Q: What does PBE give for η-carbide Mo4Ni2C?
A: The volume of the conventional unit cell (112 atoms) is 1435 Å³.

Q: What does r²SCAN give for Ni16Pt16Ge6Si24BAs (P1, no. 1)?
A: The unit-cell volume is 880.0 Å³ and the number of formula units Z is 1.